DFT results

At the DFT-r2SCAN level, Cu$_{2}$ZnMnS$_{4}$ (#121) (remark: metallic, and in good metals electrons carry most of the heat) shows a Pugh's ratio B/G of 3.56, a longitudinal sound velocity v$_{L}$ of 4.98 km s⁻¹, a shear wave velocity of 2.25 km s⁻¹, a v$_{m}$ of 2.54 km s⁻¹, a Θ$_{D}$ of 286 K and a minimum lattice thermal conductivity κ$_{min}$ of 0.75 W m-1 K-1.
According to r²SCAN+rVV10, SrSn$_{2}$Se$_{3}$ (103) (#71) (outermost layer SrSn$_{2}$Se$_{3}$, subsurface SrSn$_{2}$Se$_{3}$) has a vertical relaxation of surface selenium (negative towards the centre of the slab) of -0.05 Å, a vertical relaxation of surface tin (negative towards the centre of the slab) of -0.11 Å and a vertical relaxation of surface strontium (negative towards the centre of the slab) of 0.01 Å.
At the DFT-r2SCAN level, a neutral Se vacancy defect (site 1 of 2) in Y$_{6}$GeP$_{2}$Se$_{3}$ (#2) (36-atom host supercell) shows an electronic density of states near the Fermi level (within about 0.4 eV) of 0.300 states/eV per atom.
According to DFT-r2SCAN, MnFeCoAl (#216) has a fractional change in magnetic moment per fractional change in volume of 1.59 and a bulk modulus (K) of 128 GPa.
At the r²SCAN+rVV10 with HSE06 band edges level, the H interstitial in Cu$_{2}$ZnGeTe$_{3}$S (#8) (at the allowed chemical potentials that minimize its formation energy) shows a ΔE$_{f}$(q = +1) with the Fermi energy at the VBM of 1.45 eV, a ΔE$_{f}$(q = 0) with the Fermi energy at the VBM of 1.91 eV and a ΔE$_{f}$(q = -1) with the Fermi energy at the VBM of 2.64 eV.
According to r²SCAN+rVV10, P-3m1 Sb2Te(0001) on P63mc ZnS(0001)A [4H polytype] has a shortest distance across the interface of 2.44 Å and a dipole potential step across the interface of -0.42 eV.
At the G0W0 from r²SCAN level, Ti$_{5}$CuBi$_{3}$ (#193) shows an excited-electron lifetime at 2 eV from one-shot GW of 3.5 fs, an electron IMFP at 2 eV (G0W0) of 0.5 nm, an electron IMFP at 5 eV (G0W0) of 0.4 nm, a hot-hole lifetime at 2 eV (G0W0) of 4.9 fs and an inelastic mean free path (IMFP) of 2 eV holes from G₀W₀ of 1.3 nm.
At the DFT-r2SCAN level, Zr$_{4}$CoBi$_{2}$ (#140) shows a ρλ figure of merit along the worst transport axis of 89.1 ×10⁻¹⁶ Ω m².
According to DFT-r2SCAN, Mg$_{3}$ZrAg$_{2}$ (#123) has a PDOS(E$_{F}$) of zirconium 4d orbitals per eV per atom of Zr of 1.14 and a PDOS(E$_{F}$) of silver 4d orbitals per eV per atom of Ag of 0.027.
At the DFT-HSE06 level, Na$_{2}$Zn$_{2}$O$_{3}$ (#14) shows a computed direct gap E$_{g}$^dir of 2.72 eV and a computed band gap in the presence of spin-orbit coupling of 2.72 eV.
According to derived from DFT (r²SCAN), Li5Cd4Al2VS12 (Pm) has a r²SCAN bandgap before the G₀W₀ correction of 1.30 eV.
At the r²SCAN+rVV10 with HSE06 band edges level, cubic CaTe(100) covered by cubic ZrN(100) (remark: this method failed a lab check: a barrier's change between two metals on one substrate) shows an n-type Schottky barrier height of 0.04 eV and a p-type Schottky barrier height of 1.98 eV.
According to DFT-HSE06, Hf$_{2}$Ru (#164) (remark: without LO-TO splitting) has a highest-frequency Γ mode without LO–TO splitting of 185 1/cm.
According to r²SCAN+U, NiOsF$_{6}$ (#148) has an energy separation to the next valence band of the same spin of 0.50 eV.
At the r²SCAN+U level, orthorhombic NdCoO3 (Pnma) (at 300 K) shows a κ$_{L}$,a of 6.4 W m-1 K-1, a κ$_{L}$ along b of 5.7 W m-1 K-1 and a lattice thermal conductivity along the c axis of 7.5 W m-1 K-1.
At the r²SCAN+U level, MgGaVO4 (Imma) shows a m$_{e}$* of 6.00 m₀.